Mg4Si2O7F2 (No. 44) by r²SCAN+rVV10 => B0 59 GPa
nalipoite (NaLi2PO4) by DFT-r2SCAN => n(P 3p) per atom summed over filled states 1.1, P 3p-band center vs. VBM (occupied states) -4.52 eV, n(O 2p) per atom summed over filled states 5.2, O 2p-band center vs. VBM (occupied states) -2.19 eV